Simulation summary

When CuInGa4Se8 (No. 111) is calculated with r²SCAN, the hole mass (harmonic mean over directions) is 1.139 m_e.
When the MgF2 (110)/Si (110) interface is calculated with r2SCAN+rVV10, the work of separation is 0.83 J/m², the shortest distance across is 1.79 Å and the interface dipole is -0.43 eV.
When Li2BaI4 (No. 122) is calculated with r2SCAN+rVV10, the energy above hull is 39 meV/atom, the cohesive energy is 3.25 eV/atom, the density is 4.17 g/cm³ and the formation energy with spin-orbit coupling is -1.623 eV/atom.
When Sr2CoPdO6 (No. 2) is calculated with r2SCAN+U, the mean Bader charge (Sr) is 1.63 e, the mean Bader charge (Co) is 1.75 e, the mean Bader charge (Pd) is 1.56 e and the mean Bader charge (O) is -1.10 e.
When MgB4O7 (Cmcm) is calculated with r²SCAN, the elastic constant (C44) is 161 GPa, the elastic constant (C55) is 141 GPa and the elastic constant (C66) is 108 GPa.
We ran r²SCAN on SrSn(AsO4)2 (C2/m) and found that its distance to the next valence band is 0.14 eV.
When Ba2MgCl6 (No. 14) is calculated with HSE06, the calculated band gap is 6.99 eV.
We ran r2SCAN + SOC on antimony trioxide (Sb2O3) (No. 12) and found that its valence spin splitting is 0.00 meV, its valence spin splitting coefficient α is 0.00 eV Å, its conduction spin splitting is 0.00 meV and its conduction spin splitting coefficient α is 0.00 eV Å.
We ran r2SCAN+rVV10 on Fr3TcO4 (No. 31) and found that its energy above hull is 0.0 meV/atom, its density is 6.28 g/cm³ and its formation energy with spin-orbit coupling is -1.675 eV/atom.
We ran PBEsol on the (101) surface of Nb2Pd (I4/mcm) (4.0 Å film) and found that its work function is 4.17 eV.
We ran r²SCAN on Hf4ON (P21/c) and found that its elastic constant (C46) is -0.3 GPa.
We ran r2SCAN+U on Ag3CuF8 (No. 21) and found that its energy above hull is 83 meV/atom and its density is 4.72 g/cm³.